## Al2Ge2O7 [No. 15]
r²SCAN results
unit-cell volume (44 atoms): 504.2 Å³

## Rb2FCl [No. 123]
GGA-PBEsol results
unit-cell volume (4 atoms): 119.1 Å³

## Ba3BN3 [No. 63]
r²SCAN results
unit-cell volume (28 atoms): 588.8 Å³

## Y4SeS3 [Cmmm]
GGA-PBEsol results
unit-cell volume (16 atoms): 335.7 Å³

## AlGa3P2As2 [No. 8]
r²SCAN results
unit-cell volume: 344.1 Å³
number of atoms in the cell: 16

## In4GaN2As3 [No. 8]
r²SCAN results
unit-cell volume: 425.1 Å³
number of formula units Z: 2
volume per atom: 21.25 Å³

## Cs2InAcBr6 [No. 14]
r²SCAN+rVV10 results
unit-cell volume: 834.8 Å³
number of formula units Z: 2

## CsK2I2Br [No. 65]
GGA-PBEsol results
unit-cell volume: 1101 Å³
number of formula units Z: 4
volume per atom: 45.88 Å³

## La4IrPSe2 [No. 10]
r²SCAN+rVV10 results
unit-cell volume (Z = 1): 223.6 Å³

## HfTiOs2As2 [Amm2]
LDA results
unit-cell volume: 549.9 Å³
number of formula units Z: 6
volume per atom: 15.27 Å³

## KLiCdS2 [P2/c]
MACE-MPA-0 (machine-learned potential) results
unit-cell volume: 275.5 Å³
number of formula units Z: 2
volume per atom: 27.55 Å³

## Na2AgI3 [No. 164]
r²SCAN results
unit-cell volume: 192.3 Å³
number of formula units Z: 1
volume per atom: 32.04 Å³

## Rb2CaMgF6 [No. 225]
r²SCAN results
unit-cell volume: 609.9 Å³
number of atoms in the cell: 40
volume per atom: 15.25 Å³

## Sn3Ge3Si6N16 [P1]
r²SCAN results
unit-cell volume (28 atoms): 343.8 Å³

## tetragonal LaVO4 [I41/amd]
PET-OMAD-S (machine-learned potential) results
unit-cell volume (Z = 4): 371.1 Å³

## Pt3Hg3ZnSn [No. 25]
LDA results
unit-cell volume (8 atoms): 141.2 Å³
volume per atom: 17.65 Å³

## Zn2NI [P3m1]
r²SCAN+D4 results
unit-cell volume (4 atoms): 78.41 Å³

## SrZn2InGa [No. 44]
r²SCAN+D4 results
unit-cell volume: 215.9 Å³
number of formula units Z: 2
volume per atom: 21.59 Å³

## NbPt2Se6 [No. 12]
vdW-DF-cx results
unit-cell volume: 392.3 Å³
number of atoms in the cell: 18

## AlGaTe2 [Cm]
r²SCAN+D3(BJ) results
unit-cell volume: 740.8 Å³
number of formula units Z: 6
volume per atom: 30.87 Å³

## tetrapalladium sulfide [No. 114]
r²SCAN results
unit-cell volume: 149.4 Å³
number of formula units Z: 2

## Hf2RhAl3 [No. 166]
GGA-PBEsol results
unit-cell volume (hexagonal axes): 295.9 Å³
number of atoms in the cell: 18

## Hf4Ni2SbAs [No. 6]
r²SCAN results
unit-cell volume: 144.9 Å³
number of formula units Z: 1
volume per atom: 18.11 Å³

## In2AlGaTe4 [No. 156]
PET-OMat-S+D3(BJ) (machine-learned potential) results
unit-cell volume: 259.5 Å³
number of formula units Z: 1

## L21 Ru2TiGe
GGA-PBE results
unit-cell volume (Z = 4): 224.8 Å³

## cadmium metasilicate [No. 155]
r²SCAN results
unit-cell volume (hexagonal axes, 30 atoms): 306.7 Å³

## BaLi2AgZn [No. 107]
HSE results
unit-cell volume (Z = 2): 260.6 Å³

## Sc2Re3Si4 [No. 14]
r²SCAN results
unit-cell volume: 270.0 Å³
number of formula units Z: 2

## Sc6SnGeN [F-43m]
PET-OMat-S (machine-learned potential) results
unit-cell volume: 701.0 Å³
number of atoms in the cell: 36

## 3C-carborundum [No. 216]
PBE+D3(BJ) results
unit-cell volume (Z = 4): 82.64 Å³

## Ti2FePtNi4Pd4 [No. 1]
GGA-PBEsol results
unit-cell volume: 156.5 Å³
number of atoms in the cell: 12

## indium monobromide [No. 63]
GGA-PBEsol results
unit-cell volume: 241.3 Å³
number of formula units Z: 4